DFT results

Within HSE06 hybrid DFT, PbGeO3 (P4mm, no. 99) is found to have a conventional cell volume (Z = 1) of 64.75 Å³.